First-principles data

When BaMgBiI (R-3m) is calculated with r2SCAN+rVV10, the hole effective mass mh* in the (001) plane is 0.75 m0.

We ran r2SCAN+rVV10 on Tl2InGaI4 (P2/m) and found that its hole effective mass along the b axis is 0.28 m0, its effective mass of holes at 2° to the c-axis is 0.30 m0 and its hole eff. mass (2° from bc-plane normal) is 0.33 m0.

When C28H22Cl4N2Pt (P-1) is calculated with r2SCAN+rVV10, the effective mass of holes at 15° to the c-axis is 2.8 m0, the effective hole mass along a direction 15 degrees from the crystallographic b axis is 4.3 m0 and the hole eff. mass (2° from bc-plane normal) is 47 m0.

When TlAgF5 (Immm) is calculated with r²SCAN, the hole eff. mass (c direction) is 1.6 m0, the hole effective mass along the b axis is 7.6 m0 and the hole effective mass along [100] is 8.3 m0.

We ran r2SCAN+U+rVV10 on CuCoBrCl3 (P1) and found that its effective hole mass along a direction tilted 5° from the normal to the a–b plane is 1.8 m0, its effective hole mass along a direction 7 degrees from the crystallographic b axis is 5.2 m0 and its hole effective mass at 8 degrees from the crystallographic a direction is 6.0 m0.

When Pb13O10Br6 (C2/c) is calculated with r²SCAN, the hole effective mass along the b axis is 2.0 m0, the hole effective mass at 6 degrees from the crystallographic a direction is 5.5 m0 and the effective hole mass along a direction tilted 6° from the normal to the a–b plane is 14 m0.

When C15H12Br2N2O3 (Cc) is calculated with r2SCAN+rVV10, the hole effective mass along the b axis is 10 m0, the hole effective mass along a direction 21° from [101] is 11 m0 and the hole effective mass along a direction 19° from [10−1] is 23 m0.

We ran r2SCAN+rVV10 on GdPSe2S2 (P-1) and found that its hole effective mass along [100] is 0.67 m0, its hole effective mass along a direction 12° from [011] is 2.4 m0 and its hole effective mass along a direction 17° from [01−1] is 7.5 m0.

We ran r²SCAN on FrCa2Ta3O10 (P4/mmm) and found that its hole effective mass mh* in the (001) plane is 2.2 m0 and its hole eff. mass (c direction) is 14 m0.

We ran r²SCAN on Ca3Al2O6 (I4/mmm) and found that its hole effective mass mh* in the (001) plane is 0.72 m0.

We ran r2SCAN+rVV10 on Tl4Pm3HoS8 (R-3m) and found that its hole effective mass mh* in the (001) plane is 0.53 m0 and its hole eff. mass (c direction) is 0.21 m0.

When Sr3YIrO6 (R-3c) is calculated with r²SCAN, the hole effective mass mh* in the (001) plane is 3.9 m0 and the hole eff. mass (c direction) is 6.3 m0.

We ran r2SCAN+rVV10 on RbMgP (P4/nmm) and found that its hole effective mass mh* in the (001) plane is 0.66 m0 and its hole eff. mass (c direction) is 5.6 m0.

When HoTmAg2Te4 (Cmm2) is calculated with r2SCAN+rVV10, the hole eff. mass (c direction) is 0.35 m0, the hole effective mass along the b axis is 0.47 m0 and the hole effective mass along [100] is 0.48 m0.

When Pm3TmS6 (R-3) is calculated with r2SCAN+rVV10, the hole effective mass mh* in the (001) plane is 1.2 m0 and the hole eff. mass (c direction) is 2.6 m0.

When BaBiSbO6 (P-31c) is calculated with r²SCAN, the hole effective mass mh* in the (001) plane is 8.2 m0 and the hole eff. mass (c direction) is 4.1 m0.